Simulation summary

cubic zinc hexafluorostannate (space group Fm3̄m) was studied in MS1, where its electron band mass equals 0.44 mₑ.

Within r2SCAN+rVV10, Na4NdHo3Te8 (space group R-3m) is found to have an electron density-of-states effective mass of 1.1 mₑ, a 300 K effective density of conduction-band states NC of 2.9e+19 cm^-3, a spacing of the two lowest CBs of 0.00 eV, a mh of 0.52 mₑ, a hole DOS effective mass of 1.1 mₑ and a valence band effective density of states Nv at room temperature of 2.7e+19 cm^-3.

Within r2SCAN+U, tetragonal Mg₂MoO₄ (space group P4₁22) (at T = 300 K) is found to have a median free path of the heat carriers of 96 nm, a median group velocity of heat-carrying phonons of 3.7 km/s and a median lifetime of heat-carrying phonons of 22 ps.

The neutral point defect Sr_Bi (site 2 of 2) in rhombohedral Sr₃BiO₆ (space group R3̄) (periodic cell with 40 atoms) was studied in TASK, where its DOS near EF (about ±0.4 eV) equals 1.154 states/eV per atom.

monoclinic C₁₂H₁₂Br₂CdN₂ (space group C2/c) was studied in r2SCAN+rVV10, where its electron density-of-states effective mass equals 9.2 mₑ, its 300 K effective density of conduction-band states NC equals 7e+20 cm^-3, its spacing of the two lowest CBs equals 0.03 eV, its mh equals 10 mₑ, its hole DOS effective mass equals 13 mₑ and its valence band effective density of states Nv at room temperature equals 1.2e+21 cm^-3.

Within r2SCAN, the orthorhombic IrNi₅Zn₆ (010) surface (space group Cmmm) (6.1 Å thin film) is found to have a specific surface energy of 1.82 J/m².

Within r2SCAN, tetragonal BaLaFeTaO₆ (space group I4̄) (-1.6% uniaxial strain parallel to [100]) is found to have a net spin moment of 0.40 μ_B/atom.

Within r2SCAN+U, tetragonal BaMg₃₀NiO₃₂ (space group P4/mmm) is found to have an energy separation to the next valence band of the same spin of 0.94 eV.

tetragonal KAcPb₂Se₄ (space group I4/mmm) was studied in r2SCAN, where its frequency of the lowest Γ-point optical mode (negative values denote imaginary frequencies) equals -52.61 cm^-1, its mean high-frequency relative permittivity equals 9.868 and its n∞ (orientational average) equals 3.141.

Within r2SCAN, monoclinic Hf₂TiNiPd₃As₄ (space group Pm) is found to have a 5d orbital population per Hf atom (occupied states) of 3.0, a Hf 5d-band center vs. EF (occupied states) of -3.27 eV, a 3d orbital population per Ti atom (occupied states) of 2.9, a Ti 3d-band center vs. EF (occupied states) of -2.25 eV, a 3d orbital population per Ni atom (occupied states) of 8.9 and a Ni 3d-band center vs. EF (occupied states) of -2.11 eV.

orthorhombic ZnIn₆Ga (space group Amm2) was studied in r2SCAN, where its E_form equals 0.08 eV atom⁻¹.

trigonal Cs₃GdSb₂O₆ (space group P3̄m1) (at T = 600 K) was studied in r2SCAN, where its median free path of the heat carriers equals 15 nm, its median group velocity of heat-carrying phonons equals 2.1 km/s and its median lifetime of heat-carrying phonons equals 7.8 ps.

cubic In₃Sb₅O₁₂ (space group I4̄3m) was studied in r2SCAN, where its 5s orbital population per In atom (occupied states) equals 0.6, its occupied In 5s band centre relative to the VBM equals -5.56 eV, its 5p orbital population per In atom (occupied states) equals 0.7, its occupied In 5p band centre relative to the VBM equals -3.90 eV, its 5s orbital population per Sb atom (occupied states) equals 1.5 and its occupied Sb 5s band centre relative to the VBM equals -6.16 eV.

Within r2SCAN+rVV10, I-42m Ag2BaGeS4(001) on Pca21 HfO2(100) is found to have a work of interfacial separation of 0.76 J/m², a minimum distance across the interface d_min of 2.64 angstrom and an interface dipole of -0.56 eV.

monoclinic Na₂Ca₃PaSe₆ (space group C2/m) was studied in r2SCAN+rVV10, where its E_hull equals 7 meV/atom, its atomisation energy per atom equals 4.62 eV atom⁻¹, its D_calc equals 4.68 g cm⁻³ and its formation enthalpy with spin-orbit coupling equals -1.949 eV atom⁻¹.

CuSiP2 (space group I-42d) was studied in PET-MAD-S 1.6 (machine-learned potential), where its cell volume per atom equals 17.7 A^3/atom.

orthorhombic LiMnF₄·H₂O (space group Pnma) was studied in r2SCAN+U, where its ⟨μ_spin(Mn)⟩ including induced moments equals 4 μB.

cubic Ta₃VC₄ (space group Pm3̄m) (+0.8% uniaxial strain parallel to [001]) was studied in r2SCAN, where its DOS near EF (about ±0.2 eV) equals 0.440 states/eV per atom, its strain energy Es equals 1.033 meV/atom and its uniaxial stress (+ tensile, − compressive) equals 4.165 GPa.

tetragonal Ba₂Cu₂TeSF₂ (space group P4mm) was studied in r2SCAN shifted to the HSE06 gap, where its real part of the refractive index at 589 nm with the electric field perpendicular to c equals 2.57 and its nc(589 nm) equals 2.38.

Within r2SCAN + SOC, conduction electrons in cubic silver thioarsenate (space group P4̄3n) (remark: The undoped crystal's own electrons and holes change the coefficient by 10 μV/K or more up to 10¹⁸ per cm³ at 900 K, and the second set's often at heavier doping and lower temperature too. Those values hang on the gap, and on giving electrons and holes the same relaxation time. r2SCAN usually makes a gap too narrow. HSE06 gives these bands a gap of 1.38 eV) is found to have a Seebeck coefficient at 900 K and a carrier concentration of 1e+18 cm⁻³ of -283 μV K⁻¹, a Seebeck coefficient at 900 K and a carrier concentration of 1e+19 cm⁻³ of -276 μV K⁻¹, a Seebeck coefficient at 900 K and a carrier concentration of 1e+20 cm⁻³ of -145 μV K⁻¹ and a Seebeck coefficient at 900 K and a carrier concentration of 1e+21 cm⁻³ of -104 μV K⁻¹.

orthorhombic MgTa₂S₄ (space group Imm2) was studied in r2SCAN + SOC (remark: The undoped crystal's own electrons and holes change the coefficient by 10 μV/K or more up to 10¹⁸ per cm³ at 300 K, up to 10¹⁹ at 600 K and up to 10²⁰ at 900 K, and the second set's often at heavier doping and lower temperature too. Those values, of which some even have their sign reversed, hang on the gap, and on giving electrons and holes the same relaxation time. r2SCAN usually makes a gap too narrow. HSE06 gives these bands a gap of 0.48 eV), where its intrinsic carrier concentration at room temperature equals 1.5e+17 cm^-3, its intrinsic carrier concentration at 600 K equals 5.1e+18 cm^-3 and its intrinsic carrier concentration at 900 K equals 2.3e+19 cm^-3.

Within MACE-MPA-0 (machine-learned potential), the (110) surface of AgInSn2 (space group P4/mmm) (11.7 Å film) is found to have a specific surface energy of 0.38 J/m².

rhombohedral AgAl₄ (space group R3̄m) was studied in EAM (force field), where its frequency of the lowest Γ-point optical mode (negative values denote imaginary frequencies) equals 57.24 cm^-1.

orthorhombic BaAl₄O₇ (space group Pmn2₁) was studied in r2SCAN (remark: signs depend on the cell's orientation), where its second harmonic generation (SHG) coefficient d32 equals 0.15 pm/V.

Within r2SCAN, rhombohedral Cs₃TeO₃F₃ (space group R3) is found to have a NN Te–O separation of 1.84 angstrom, a NN Te–F separation of 2.02 angstrom and a NN Cs–O separation of 2.83 angstrom.

monoclinic SrBiMn₂O₆ (space group Cm) was studied in r2SCAN+U, where its EFG Vzz (Sr) equals -2.16 ×10²¹ V/m², its asymmetry parameter of the electric field gradient at Sr equals 0.07, its magnitude of CQ(Sr) equals 15.9 MHz, its highest nuclear quadrupole resonance frequency of strontium equals 2.65 MHz, its EFG Vzz (Bi) equals -22.0 ×10²¹ V/m² and its asymmetry parameter of the electric field gradient at Bi equals 0.30.

Within PBEsol, orthorhombic ordered Sn₀.₅Ge₀.₄Si₀.₁ (space group Imm2) (applied [001]–[100] shear of +1.5%) is found to have a frequency of the lowest Γ-point optical mode (negative values denote imaginary frequencies) of 33.99 cm^-1.

GaN covered by Ta₀.₆La₀.₄O₂.₁ was studied in r2SCAN (remark: a learned potential made the glass), where its gate dielectric density equals 6.971 g cm⁻³ and its optical permittivity of the dielectric equals 3.985.

Within rev-vdW-DF2, orthorhombic AuS₂TaO₇ (space group Cmcm) is found to have a median of the optical transition energies of 6.551 eV.

Within r2SCAN + SOC, conduction electrons in rhombohedral cesium hexafluoroarsenate (space group R3̄) is found to have a Seebeck coefficient at room temperature and a carrier concentration of 1e+18 cm⁻³ of -477 μV K⁻¹, a Seebeck coefficient at room temperature and a carrier concentration of 1e+19 cm⁻³ of -282 μV K⁻¹, a Seebeck coefficient at room temperature and a carrier concentration of 1e+20 cm⁻³ of -113 μV K⁻¹ and a Seebeck coefficient at room temperature and a carrier concentration of 1e+21 cm⁻³ of -27 μV K⁻¹.

rhombohedral MgAl₂TiO₆ (space group R3) was studied in r2SCAN, where its elastic constant C11 equals 409 GPa, its elastic constant C12 equals 170 GPa, its elastic constant C13 equals 111 GPa, its elastic constant C33 equals 368 GPa, its elastic constant C44 equals 109 GPa and its elastic constant C14 equals 21.7 GPa.

Sc5Sn2 (space group C2/c) was studied in r2SCAN, where its NN Sc–Sn separation equals 3.00 angstrom.